DFT-r2SCAN run on Sn2GaZn [P4/mmm] finished: volume = 22 Å³/atom
HSEsol run on ordered Cd0.5Hg0.5S [Pmc21] finished: volume = 25 Å³/atom